DFT results

| compound | space group | method | result |
|---|---|---|---|
| CeIr3 | R-3m, No. 166 | GGA-PBEsol | unit-cell volume (hexagonal axes, Z = 9) 628.9 Å³ |
| BaLa2O5Pd | P4/mbm, No. 127 | r²SCAN | unit cell volume 281.7 Å³; number of formula units Z 2; volume per atom 15.65 Å³ |
| anti-Ruddlesden-Popper OSb2Sr4 | I4/mmm, No. 139 | r²SCAN | cell volume V 431.0 Å³; number of formula units Z 2 |
| FeGe2Tb | P21/m, No. 11 | r²SCAN | unit cell volume 146.1 Å³; number of formula units Z 2 |
| Bi3La3Se2TeY3 | Cm, No. 8 | r2SCAN+D3(BJ)-ATM | unit cell volume (24 atoms) 734.4 Å³; volume per atom 30.60 Å³ |
| Gd2P3Zn2 | C2/m, No. 12 | PBE+U | unit cell volume (28 atoms) 557.2 Å³; volume per atom 19.90 Å³ |
| Ge3Pb | P-4m2, No. 115 | WC | cell volume (4 atoms) 108.1 Å³; volume per atom 27.03 Å³ |
| InOPr3 | Pm-3m, No. 221 | r2SCAN+rVV10 | volume of the conventional unit cell 124.8 Å³; number of formula units Z 1; volume per atom 24.96 Å³ |